When Ca1 La2 O6 Zr1 in R3 is calculated with PBEsol, the cell volume (hexagonal axes) is 441.7 Å³ and the number of atoms in the cell is 30. When WNi5PtCu5 in Cm is calculated with r²SCAN, the unit cell volume is 281.7 Å³ and the number of formula units Z is 2. We ran r2SCAN+rVV10 on P1 Re1 Te1 in Pmn2₁ and found that its cell volume (Z = 2) is 111.7 Å³ and its volume per atom is 18.61 Å³. When Ca4Bi2O in I4/mmm is calculated with SevenNet-0 (machine-learned potential), the cell volume (Z = 2) is 380.7 Å³ and the volume per atom is 27.20 Å³.